Computed values

We ran r2SCAN meta-GGA on Ba2V2O7 [P-1] and found that its Cv(50 K) is 56 J/(mol K), its Cv(100 K) is 113 J/(mol K), its Cv(200 K) is 175 J/(mol K), its Cv(298 K) is 209 J/(mol K), its Cv(600 K) is 251 J/(mol K) and its Cv(1000 K) is 265 J/(mol K).